Task: estimate the r²SCAN result for NaTlTeF6 (P-31c).
Answer: electron mass (in the ab plane) 2.4 m_e and electron mass (along c) 1.6 m_e

Task: estimate the r²SCAN result for Li3Ce2AgSe6 (C2/m).
Answer: hole mass (at 5° from [101]) 0.90 m_e, hole mass (along b) 1.8 m_e and hole mass (at 4° from [10−1]) 5.3 m_e

Q: What does r²SCAN give for Mg2V2O7 (C2/m) (-1% biaxial strain in the (100) plane)?
A: The lowest optical phonon at the zone centre (negative if imaginary) is 61.73 cm⁻¹, the mean electronic relative permittivity is 4.035 and the long-wavelength refractive index (mean over directions) is 2.009.

Task: estimate the HSE result for TbAgGa2 (Pnma) (remark: 4f levels left out).
Answer: calculated band gap 0.00 eV

Q: What does r²SCAN give for Pt4Ag5 (Cm) (remark: metallic, and in good metals electrons carry most of the heat)?
A: The bulk over shear modulus is 3.41, the longitudinal sound speed is 3.84 km/s, the transverse sound speed is 1.76 km/s, the mean sound speed is 1.99 km/s, the Debye temperature is 234 K and the minimum lattice thermal conductivity is 0.64 W/(m K).

Task: estimate the r²SCAN result for MoAl (P4/nmm).
Answer: bulk modulus 178 GPa

Task: estimate the HSE12+SOC result for Ir2PdAl3 (P4/mmm).
Answer: density of states within about 0.2 eV of the Fermi level 0.130 states/eV per atom

Task: estimate the r²SCAN result for BiInSe3 (R3m).
Answer: rms displacement along one axis (Se, 0 K) 4.6 pm, rms displacement along one axis (Se, 300 K) 12.3 pm, rms displacement along one axis (In, 0 K) 4.5 pm, rms displacement along one axis (In, 300 K) 13.6 pm, rms displacement along one axis (Bi, 0 K) 3.7 pm and rms displacement along one axis (Bi, 300 K) 12.4 pm